First-principles data

PbV2O6 (lead metavanadate) (Pmma, no. 51)
functional: MACE-MPA-0 (machine-learned potential)
unit cell volume: 224.2 Å³
number of atoms in the cell: 18

ordered PbS0.25Se0.75 (P-6m2, no. 187)
functional: r2SCAN
cell volume V: 281.1 Å³
number of atoms in the cell: 8

tin silicide SnSi7 (Pmm2, no. 25)
functional: PBEsol
volume of the unit cell: 172.8 Å³
number of formula units Z: 1

Rh2MnSO8 (P2/m, no. 10)
functional: MACE-MPA-0 (machine-learned potential)
cell volume V: 124.0 Å³
number of formula units Z: 1

Al3PAsSb (P3m1, no. 156)
functional: PBEsol+D3(BJ)
cell volume V (6 atoms): 140.2 Å³
volume per atom: 23.36 Å³

GaIn4AlP4As2 (Cm, no. 8)
functional: r2SCAN
cell volume V (Z = 2): 593.7 Å³

Ir-Ni-Ag-Cu compound Ir2NiAg2Cu7 (Pmm2, no. 25)
functional: LDA
unit cell volume: 147.0 Å³
number of formula units Z: 1

magnesium titanium nitride MgTiN2 (R-3m, no. 166)
functional: TM
unit-cell volume (hexagonal axes, Z = 3): 117.1 Å³

low cristobalite (silica)
functional: BKS (force field)
conventional cell volume (Z = 4): 158.1 Å³
volume per atom: 13.17 Å³

In3PAs2 (P3m1)
functional: PET-OMat-S+D3(BJ) (machine-learned potential)
unit cell volume (6 atoms): 165.4 Å³

Si2CO6 (C2)
functional: MACE-MPA-0 (machine-learned potential)
volume of the unit cell: 193.0 Å³
number of atoms in the cell: 18

cubic europium titanate
functional: r²SCAN+rVV10
unit cell volume: 58.80 Å³
number of formula units Z: 1

FeB-type lanthanum monosilicide
functional: r²SCAN+D4
unit cell volume: 205.2 Å³
number of atoms in the cell: 8
volume per atom: 25.65 Å³

RbGeBi (P63mc, no. 186)
functional: LDA
unit cell volume: 202.3 Å³
number of atoms in the cell: 6

lanthanum gold silicide La3Au5Si2 (P21/c, no. 14)
functional: r2SCAN
unit cell volume (40 atoms): 922.8 Å³
volume per atom: 23.07 Å³

Sc-Ni-Zn compound Sc3NiZn2 (P4/mmm, no. 123)
functional: r2SCAN
unit-cell volume (6 atoms): 105.2 Å³
volume per atom: 17.53 Å³

ordered GaSb0.125P0.875 (F-43m, no. 216)
functional: r²SCAN+D3(BJ)-ATM
cell volume: 1345 Å³
number of atoms in the cell: 64

lithium gallium tin antimonide LiGa2SnSb (P-4m2, no. 115)
functional: r2SCAN
volume of the conventional unit cell: 121.6 Å³
number of formula units Z: 1

Ce3O2Se3 (I4/mmm, no. 139)
functional: r2SCAN
volume of the conventional unit cell: 363.2 Å³
number of atoms in the cell: 16

potassium zinc fluoride K2Zn3F8 (C2/m, no. 12)
functional: r2SCAN
unit cell volume (Z = 2): 394.2 Å³
volume per atom: 15.16 Å³

In6P5As (Cm, no. 8)
functional: GFN1-xTB (tight binding)
conventional cell volume: 666.7 Å³
number of atoms in the cell: 24

KRb2Nb3O9 (P3m1)
functional: PET-MAD-S 1.6 (machine-learned potential)
cell volume (15 atoms): 203.1 Å³

strontium tantalum zirconium oxide Sr3Ta2ZrO9 (P-3m1, no. 164)
functional: rev-vdW-DF2
unit cell volume: 203.7 Å³
number of atoms in the cell: 15

ordered Ge0.75Si0.25 (Cm, no. 8)
functional: PET-OMat-S (machine-learned potential)
cell volume (24 atoms): 549.3 Å³

ZrGeO4 (zirconium germanate) (Pmma, no. 51)
functional: rigid-ion Morse (force field)
cell volume V: 148.9 Å³
number of formula units Z: 2

titanium aluminum carbide Ti2AlC (R-3m, no. 166)
functional: r2SCAN
unit-cell volume (hexagonal axes, 12 atoms): 167.1 Å³

rocksalt lead telluride (Fm-3m, no. 225)
functional: PBEsol
cell volume (Z = 4): 267.5 Å³

AgSbS2 (silver antimony sulfide) (P21/c, no. 14)
functional: r2SCAN
volume of the unit cell (Z = 4): 375.0 Å³
volume per atom: 23.44 Å³

rock-salt PbSe (Fm-3m)
functional: r2SCAN
unit-cell volume (8 atoms): 235.9 Å³
volume per atom: 29.49 Å³

titanium cobalt phosphide Ti2CoP2 (P63/mmc, no. 194)
functional: PBE
cell volume V (10 atoms): 137.1 Å³

Mg-Rh compound Mg2Rh (Cmcm, no. 63)
functional: PBEsol
unit-cell volume: 193.8 Å³
number of atoms in the cell: 12

cadmium mercury zinc telluride Cd2HgZnTe4 (Pm, no. 6)
functional: r2SCAN
cell volume V: 268.4 Å³
number of formula units Z: 1
volume per atom: 33.55 Å³